DFT results

Formula, Space group, System, Method, Result
RbHgBiBr3Cl3, "P1, #1", -, DFT-PBEsol, cell volume per atom 35.8 Å³ per atom
Zn3BeO4, "Pmn2_1, #31", "Al substitutional on Zn, Wyck. 4b, frac. coords. 0.25 0.33 0.5", DFT-HSE06, (0/+) donor level above the valence band 3.43 eV; (0/+) donor level below the conduction band 0.06 eV
Li8NpO6, "R-3, #148", -, r2SCAN+U, total magnetic moment per atom 0.20 μB per atom
Nd2SBr2(0001) surface, "R-3m, #166", -, r2SCAN+rVV10, specific surface energy 0.12 J/m²